At the r2SCAN level, C2Hf4SbTe [P-6m2] shows a ρ × λ (worst axis) of 50.0 ×10⁻¹⁶ Ω m².
At the r2SCAN level, a gallium-on-aluminum substitution (Ga_Al) in intermetallic WZnAl2 [I4/mmm] (substituted fraction x = 1/18) shows a lattice parameter a of 3.763 Å, a c-axis lattice parameter of 8.238 Å, a mean dopant–neighbour distance over the 12 closest atoms of 2.752 Å and a ΔV_atom/V_atom of -0.035 %.
At the r2SCAN level, intermetallic ScRuAl2 [P21/m] shows a volume-specific absorption cross-section σ_abs/V of a small sphere in H₂O (400–700 nm) of 14 μm²/μm³ and a volume-specific absorption cross-section σ_abs/V of a small sphere in H₂O (700–1350 nm) of 4.7 μm²/μm³.
At the r2SCAN level, the complex formed by a boron vacancy and an arsenic-on-boron antisite (V_B–As_B) in cubic boron arsenide [F-43m] shows a lowest calculated energy vs. the NN pair (charge -1, separation 4.78 Å) of 1.15 eV.
At the r2SCAN+rVV10 with HSE06 band edges level, a phosphorus-on-aluminum antisite (P_Al) in potassium aluminum phosphide (K3AlP2) [P-1] (2i site at (0.34, 0.61, 0.99), under the growth conditions most favorable for the defect) shows a formation energy E_f of the defect with charge +2 for a Fermi level at the top of the valence band of -0.18 eV.
According to LDA, a neutral Sb vacancy (site 1 of 2) in In5As2Sb3 [C2/m] (30-atom cell, from the pure elements) (remark: doubtful: it includes the strain energy of another functional's geometry) has an energy of formation of 0.5 eV.
According to HSE06, a cobalt-on-tantalum substitution (Co_Ta) in M-terbium tantalate (remark: 4f levels left out) has a transition level ε(−2/−1) measured from the VBM of 1.80 eV, a transition level ε(−2/−1) measured down from the CBM of 3.91 eV, a transition level ε(−3/−2) measured from the VBM of 3.17 eV and a transition level ε(−3/−2) measured down from the CBM of 2.53 eV.
According to r2SCAN, yttrium magnesium palladium oxide (Y2MgPdO5) [Pc] has a theoretical density of 5.35 g/cm³, an energy relative to competing phases of 85 meV/atom and an atomisation energy per atom of 6.00 eV per atom.